1. Bi$_{2}$Cu$_{2}$ScO$_{4}$Se$_{2}$ (space group No. 139): r2SCAN+rVV10 L* 56, CIELAB red-green coordinate a* -4, colour coordinate b* -5, C* value in CIELAB color space 7
2. NaAg₂IrCl₆ (space group R3̄): DFT-r2SCAN V$_{zz}$(Na) -0.055 ×10²¹ V/m², (V$_{xx}$ − V$_{yy}$)/V$_{zz}$ at the Na site 0.00, magnitude of the Na quadrupole coupling constant 0.137 MHz, highest Na NQR frequency 0.069 MHz, V$_{zz}$(Ag) 7.52 ×10²¹ V/m², (V$_{xx}$ − V$_{yy}$)/V$_{zz}$ at the Ag site 0.00